RbNb2O5 in Cmmm / PBEsol / volume of the unit cell (16 atoms) 201.2 Å³ / volume per atom 12.58 Å³
Cs8Rb2AgCu4Nb4AsTe20 in C2 / r2SCAN+rVV10 / unit cell volume 3072 Å³ / number of atoms in the cell 80 / volume per atom 38.40 Å³
BeMg3S4 in I-42m / MACE-MPA-0 (machine-learned potential) / cell volume V (Z = 2) 330.8 Å³ / volume per atom 20.67 Å³
Si3GeO8 in C2 / PBEsol / volume of the conventional unit cell 354.7 Å³ / number of atoms in the cell 24
YAl3B2N6 in P3m1 / PBE (remark: doubtful: it relaxed to a cell whose proportions differ from the given one's by over 8%) / volume of the unit cell 139.4 Å³ / number of atoms in the cell 12 / volume per atom 11.61 Å³
Ti2C in R-3m / r²SCAN / unit-cell volume (hexagonal axes, 9 atoms) 118.7 Å³
KAg2Sb in Cmcm / PBEsol / cell volume V 419.8 Å³ / number of atoms in the cell 16
CoCuAl2 in P4/mmm / PET-OMat-S (machine-learned potential) / unit cell volume 49.76 Å³ / number of formula units Z 1